r²SCAN gives Ti2AlN [P63/mmc] a net moment of 0.00 μB per atom.

r²SCAN predicts that Sr3Al2TiO9 [P-3m1] has a net moment of 0.13 μB per atom.

r²SCAN gives YNb$_3$O$_6$ [P$\bar{1}$, triclinic] a net moment of 0.00 μB per atom.

GGA-PBEsol gives IrCo$_4$ [I4/m, tetragonal] (remark: doubtful) a net moment of 1.01 μB per atom.